SiTe2 [Pa-3]
functional: PET-OMat-S (machine-learned potential)
remark: doubtful: it includes the strain energy of another functional's geometry
energy relative to the octahedral (1T) structure: 127.0 meV/atom

Sc2RuZn3 [R-3m, rhombohedral]
functional: r²SCAN
field gradient's asymmetry (Zn): 0.13
quadrupole coupling size (Zn): 18.6 MHz
highest NQR line (Zn): 5.57 MHz

Ca3WO6 (010) [P21/c]/GaAs (110) [F-43m]
functional: r²SCAN+rVV10 with HSE06 band edges
valence offset (film less substrate): -3.60 eV
conduction offset (film less substrate): -0.283 eV

SrPdMnGe2 [I-4m2, tetragonal]
functional: GGA-PBEsol
energy of formation: -0.52 eV per atom